Formula, Symmetry, Theory, Remark, Total magnetic moment [μB per formula unit]
Os-Hf-Al compound Os2HfAl, Fm-3m, r²SCAN, -, 0.00
Zr-Au compound ZrAu, P4/mmm, r2SCAN+rVV10, -, 0.00
vanadium germanide (V3Ge5), Pnna, r²SCAN, -, 0.42
palladium vanadium fluoride (PdVF7), Cm, r2SCAN+U, -, 0.00
scandium aluminum selenide (ScAlSe3), C2/m, r2SCAN+rVV10, -, 0.00
Mg-Ni-Rh compound Mg3NiRh2, Cmmm, r²SCAN, the magnetic order is undecided, 0.00
Ca3SbP, Pm-3m, r2SCAN+rVV10, -, 0.00
VLiNBr, P-6m2, PBE+D3(BJ), -, 0.40